r2SCAN with hybrid band edges predicts that a-GaTaO₄ on GaN (remark: a learned potential made the glass) has a valence band offset (barrier for holes from GaN into GaTaO₄) of 1.234 eV. DFT (r2SCAN) predicts that Ca5Ga5Sn in P-6m2 has a gallium 4s occupation number per atom of 1.2, a mean energy of the filled gallium 4s states measured from the Fermi level of -6.18 eV, a gallium 4p occupation number per atom of 2.6, a mean energy of the filled gallium 4p states measured from the Fermi level of -2.81 eV, a tin 5s occupation number per atom of 1.7 and a mean energy of the filled tin 5s states measured from the Fermi level of -7.03 eV. DFT (r2SCAN) gives AlAgMg in Imma a hyperbolic bandwidth of 0.00 eV and an average interband ε₂ between 800 and 2500 nm of 53. DFT (r2SCAN) gives Fe₄MoV₁₅ in P4/mmm a plasma frequency of 4.32 eV, a root mean square (RMS) electron velocity on the Fermi surface of 3.23 ×10⁵ m/s, an interconnect figure of merit ρλ of 9.98 ×10⁻¹⁶ Ω m², a min. plasma freq. of 3.68 eV, a largest principal plasma frequency of 4.61 eV and a best-axis ρλ of 8.96 ×10⁻¹⁶ Ω m². strained cells' stresses (r2SCAN) predicts that Sn₄GaTlK₂ in Cc (temperature: 600, bands: hse06, carriers: holes, doping: 19) has a longitudinal modulus CL as entered in AMSET of 66 GPa. DFT-PBEsol gives AuYSrS₃ in Cmcm a lowest optical phonon frequency at Γ (imaginary shown as negative) of 24.86 cm⁻¹. band alignment in G0W0 (on r2SCAN's bands) predicts that the (10-10) surface plane of Al₃BC₃ in P6₃/mmc (remark: the crystal distorts in a learned potential) has an IP (G0W0, most stable surface) of 5.73 eV and a surface electron affinity χ at the G_0W_0 level of 2.65 eV. r2SCAN with spin–orbit coupling gives hole carriers in alpha-KNO₃ (remark: The holes are so heavy that they may hop rather than move in bands, which the calculation assumes) a maximum S²σ/τ at 300 K of 13 ×10¹⁰ W/(m K² s), a maximum S²σ/τ at 600 K of 15 ×10¹⁰ W/(m K² s) and a maximum S²σ/τ at 900 K of 13 ×10¹⁰ W/(m K² s). DFT (r2SCAN) predicts that Pu₂NpLi₃Se₆ in C2/m has a cohesive energy of 4.31 eV per atom and a mass density of 6.87 g/cm^3. r2SCAN with spin–orbit coupling predicts that holes in Sr4SeS3 in P4/mmm has a largest ratio of power factor to scattering time at 600 K with a thermopower of at least 100 μV/K in magnitude of 15 ×10¹⁰ W/(m K² s). DFT (r2SCAN) predicts that CuBiSrOSe₂ in P2₁/m has a formation energy of -1.3 eV per atom. r2SCAN with HSE06 band edges gives an Oᵢ center in 3R-GaAgO₂ a (0/-1) thermodynamic transition level above the valence band edge of 1.88 eV and a (0/-1) thermodynamic transition level below the conduction band edge of 0.14 eV. hybrid DFT (HSE06) predicts that Pd8TeSe2 in C2/m has a calculated E_gap of 0.0 eV. DFT (r2SCAN) gives SnGa₂Rh₅La₂ in P4/mbm a total DOS at the Fermi energy calculated with SOC of 0.29 per eV per atom. r2SCAN+U+rVV10 gives Ta₂CoO₇ in P1 (remark: the magnetic order is undecided) a net magnetization of 0.0 μB/atom. r2SCAN+rVV10 predicts that PtSi (101) (Pnma)/BaS₃ (101) (P-42₁m) (remark: this method failed a lab check: work of separation) has a work of separation W_sep of 1.18 J/m2. DFT (r2SCAN) predicts that VTiLaO₆ in P3 has an average atomic basin volume of lanthanum from Bader analysis of 19.0 Å^3, an average atomic basin volume of titanium from Bader analysis of 6.9 Å^3, an average atomic basin volume of vanadium from Bader analysis of 6.3 Å^3 and an average atomic basin volume of oxygen from Bader analysis of 13.9 Å^3. DFT (LDA) predicts that Cu3Au-type Pt₃Cr has an average DOS within approximately ±0.2 eV of the Fermi level of 1.136 states/eV per atom, a ⟨vF⟩ of 3.282 10⁵ m/s, a DOS spin polarization near EF of 58.38 % and a largest atomic spin magnetic moment of 2.549 μB. Experiment gives it an ordered moment of 2.22 μB (for Cr, 300 K, ordered alloy). DFT (LDA) predicts that ordered Ge₀.₁₂₅Si₀.₈₇₅ in Cm (+0.8% (010) biaxial strain) has a hole conductivity effective mass (directional harmonic mean) of 0.198 m_0. DFT (r2SCAN) gives AlGaMgS₄ in I-4 (calculated at 600 K) a phononic part of the thermal conductivity of 5.4 W/(m·K), a phonon thermal conductivity of the isotopically pure crystal of 5.4 W/(m·K), a lattice thermal conductivity at a grain size of 100 nm of 3.4 W/(m·K), a lattice thermal diffusivity of 3.0 mm²/s, a volumetric heat capacity at constant volume of 1.80 MJ/(m³ K) and a heat-capacity-weighted anharmonic linewidth-to-frequency ratio in percent of 1.8. DFT (r2SCAN) predicts that IrAg₂BaF₈ in P2/m has an average DOS within approximately ±0.4 eV of the Fermi level of 0.405 states/eV per atom, a DOS spin polarization near EF of -52.62 % and a largest atomic spin magnetic moment of 0.599 μB. DFT (r2SCAN) gives Pd8Si in I4/mmm a main component Vzz of the EFG tensor at Si of 0.36 ×10²¹ V/m² and a ηQ(Si) of 0.00. DFT (r2SCAN) gives Pt₃Sr₂O₉ in I23 a size of the spin moment per platinum atom with spin-orbit interaction included of 0.21 μB and a total ms (with SOC) of 1.68 μB per formula unit. DFT (r2SCAN) gives Al₃FeSr in Pm-3m a magnetic moment on the strontium atom of 0.06 μB and a magnetic moment on the iron atom of 0.94 μB.